First-principles data

When Pt3Si on amorphous Al2O3 is calculated with DFT (r2SCAN) (remark: a learned potential made the glass), the Φ<sub>m</sub>,vac (separated metal slab) is 5.137 eV and the work of adhesion W<sub>ad</sub> for rigid separation is 1.319 J/m².
When Mo<sub>4</sub>Ti (No. 12) is calculated with RPA@r2SCAN, the formation energy is -0.07 eV/atom.
We ran r2SCAN+rVV10 on a film of α-Ti<sub>3</sub>AlC<sub>2</sub>(0001) on cubic CdF<sub>2</sub>(110) and found that its shortest distance across the interface is 1.98 Å and its dipole potential step across the interface is 1.03 eV.
When GaHfNb<sub>2</sub> (No. 63) is calculated with DFT (r2SCAN), the C<sub>44</sub> is 66.7 GPa, the C<sub>55</sub> is 85.6 GPa and the C<sub>66</sub> is 54.8 GPa.
We ran r2SCAN+SOC on C<sub>2</sub>H<sub>14</sub>Mn<sub>2</sub>N<sub>2</sub>O<sub>10</sub>P<sub>2</sub> (No. 1) and found that its magnetocrystalline anisotropy constant is 0.025 MJ/m³ and its magneto-crystalline anisotropy energy E<sub>MCA</sub> is 0.021 meV per magnetic atom.
When F<sub>8</sub>GdNa<sub>2</sub>Sr (No. 119) is calculated with DFT (r2SCAN), the plasma frequency is 1.07 eV, the √⟨v_F²⟩ is 0.99 ×10⁵ m/s, the ρ·λ is 46.9 ×10⁻¹⁶ Ω m², the smallest intraband plasma frequency is 0.56 eV, the plasma frequency along the direction where it is highest is 1.24 eV and the resistivity–mean free path product along the best axis is 35.7 ×10⁻¹⁶ Ω m².
When N<sub>2</sub>Pb<sub>2</sub>Zr<sub>3</sub> (No. 166) is calculated with DFT (r2SCAN), the net spin moment is 0.00 Bohr magnetons per atom.
When ScCu on top of diamond(111) is calculated with DFT (r2SCAN), the interfacial energy σ is 1.54 J/m².